DFT results

- B2Cs2LiNdO6 (space group Pbcm): r²SCAN nearest neighbours (B–O) 1.37 Å, nearest neighbours (Li–O) 1.88 Å, nearest neighbours (Nd–O) 2.42 Å, nearest neighbours (Cs–O) 2.90 Å
- Ca2MgS3 (space group Immm): r²SCAN energy above hull 40 meV/atom, cohesive energy 4.62 eV/atom, density 2.61 g/cm³